cubic Li2PdGe [#216], wavelength: 633, thickness: 10 / DFT (PBEsol) / polarised reflectance contrast ΔR at 633 nm 0 points